Calculated properties

- CsTlTi4V6O24 (space group No. 148): HSE06 unit cell volume (hexagonal axes) 1643 Å³, number of atoms in the cell 108
- SrGeN2 (space group No. 14): r2SCAN unit cell volume 243.4 Å³, number of formula units Z 4, volume per atom 15.21 Å³
- AgZnGaS3 (space group No. 8): PBEsol unit cell volume (12 atoms) 244.5 Å³
- RbInAsH (space group No. 156): PBEsol unit cell volume 102.2 Å³, number of atoms in the cell 4
- LiPSe2 (space group No. 123): PET-OMat-S (machine-learned potential) unit cell volume (4 atoms) 72.72 Å³
- M′-neodymium orthotantalate: SevenNet-l3i5 (machine-learned potential) unit cell volume (Z = 2) 162.5 Å³
- half-Heusler ErNiSb (space group No. 216): PBEsol unit cell volume (Z = 4) 245.0 Å³
- YTiNO2 (space group I212121): HSE06 unit cell volume (Z = 4) 227.2 Å³
- GaAlP2 (space group No. 156): GFN1-xTB (tight binding) unit cell volume 87.72 Å³, number of formula units Z 1
- LaAgF4 (space group No. 123): r2SCAN unit cell volume 95.61 Å³, number of atoms in the cell 6
- Pt3Au (space group Pmmm): PBEsol unit cell volume (Z = 1) 62.00 Å³
- VMoCr2 (space group No. 123): r2SCAN unit cell volume 52.96 Å³, number of atoms in the cell 4, volume per atom 13.24 Å³